DFT results

Task: estimate the r²SCAN+rVV10 result for Cd3BeSe4 in P-43m, cubic.
Answer: pressure coefficient dω/dp of the highest optical phonon 13.7 cm-1/GPa, γi of the highest-frequency mode 1.93, lowest mode Grüneisen constant from 50 cm-1 upwards -1.2 and volumetric elastic modulus 60 GPa